With r2SCAN meta-GGA, we obtain for monoclinic La8Sn2Si (C2/m) a slope of ln(magnetic moment) vs. ln(volume) of 20.6 and a bulk modulus −V(∂P/∂V) of 34.3 GPa.